[r2SCAN] AgAuSb2 [P-3m1]: volume of the unit cell = 95.44 Å³, number of atoms in the cell = 4
[PBE0] SrPtGe2Si2O10 [P-42_1c]: volume of the unit cell = 928.6 Å³, number of formula units Z = 4
[GFN1-xTB (tight binding)] 4H-germanium: volume of the unit cell = 195.1 Å³, number of atoms in the cell = 8, volume per atom = 24.38 Å³
[r2SCAN] SrMg9Zn2 [I4_1/amd]: volume of the unit cell = 1105 Å³, number of atoms in the cell = 48
[r2SCAN] Hf2ZrVMn2Si4 [Cm]: volume of the unit cell (20 atoms) = 304.2 Å³
[r2SCAN] LuGa(BO3)2 [R-3]: volume of the unit cell (hexagonal axes) = 295.5 Å³, number of formula units Z = 3, volume per atom = 9.850 Å³
[HSE06] V2MoW [Pmmm]: volume of the unit cell = 57.36 Å³, number of formula units Z = 1
[r2SCAN] Li2Zr2O3 [R-3m]: volume of the unit cell (hexagonal axes) = 213.8 Å³, number of atoms in the cell = 21
[HSE12] Cs2SrCdBi2 [P-4m2]: volume of the unit cell (Z = 1) = 263.3 Å³
[r2SCAN+rVV10] CuGa2AsSe2 [I-4m2]: volume of the unit cell (12 atoms) = 262.4 Å³
[r2SCAN+rVV10] KHgF3 [Pnma]: volume of the unit cell = 337.0 Å³, number of atoms in the cell = 20
[r2SCAN0] Cd5ZnSSe5 [R3]: volume of the unit cell (hexagonal axes, 36 atoms) = 967.3 Å³
[PBE] BeAu2 [I4/mmm]: volume of the unit cell = 87.77 Å³, number of formula units Z = 2, volume per atom = 14.63 Å³
[r2SCAN] RbNpNbO6 [Imma]: volume of the unit cell (Z = 4) = 614.2 Å³
[r2SCAN] Al2Ga6P2Sb5As [Cm]: volume of the unit cell = 828.4 Å³, number of formula units Z = 2, volume per atom = 25.89 Å³
[HSE06] Zn3WN4 [I-42m]: volume of the unit cell = 196.0 Å³, number of formula units Z = 2
[OFR2] ScRu2P2 [I4/mmm]: volume of the unit cell (Z = 2) = 146.0 Å³
[r2SCAN+D3(BJ)] Al5Sn [Cmmm]: volume of the unit cell = 208.8 Å³, number of formula units Z = 2
[r2SCAN] La2Ni3AuSi4 [P-4m2]: volume of the unit cell = 168.6 Å³, number of formula units Z = 1
[r2SCAN+D3(BJ)] ZrMo2O8 [C2/m]: volume of the unit cell = 319.2 Å³, number of atoms in the cell = 22, volume per atom = 14.51 Å³
[r2SCAN] zincblende manganese telluride: volume of the unit cell (8 atoms) = 251.3 Å³, volume per atom = 31.41 Å³
[r2SCAN+U] RbFeSiO4 [Pna21]: volume of the unit cell = 452.2 Å³, number of formula units Z = 4
[r2SCAN] ScHf5N5 [R3m]: volume of the unit cell (hexagonal axes) = 415.1 Å³, number of atoms in the cell = 33
[r2SCAN] BaAg2Sn2 [I4/mmm]: volume of the unit cell (Z = 2) = 270.3 Å³
[PBEsol] Na2WO2F4 [C2/m]: volume of the unit cell = 278.2 Å³, number of formula units Z = 2, volume per atom = 15.45 Å³
[PBEsol] Pt5Ni [Cmmm]: volume of the unit cell = 172.0 Å³, number of atoms in the cell = 12
[PBEsol] sodium manganese trifluoride [Pm-3m] (remark: not the ground state): volume of the unit cell (Z = 1) = 71.70 Å³, volume per atom = 14.34 Å³
[r2SCAN] LaPd6Sb4 [P-6m2]: volume of the unit cell = 218.2 Å³, number of atoms in the cell = 11
[r2SCAN+SOC] Cu2Ag2Al [I4/mmm]: volume of the unit cell = 143.4 Å³, number of atoms in the cell = 10
[r2SCAN] NiSc2N2 [I4/mmm]: volume of the unit cell = 117.1 Å³, number of atoms in the cell = 10
[r2SCAN+U] NiPtSnO6 [P4_2nm]: volume of the unit cell = 198.7 Å³, number of formula units Z = 2, volume per atom = 11.04 Å³
[r2SCAN] Mg2Pt3Ge [R-3m]: volume of the unit cell (hexagonal axes) = 298.4 Å³, number of atoms in the cell = 18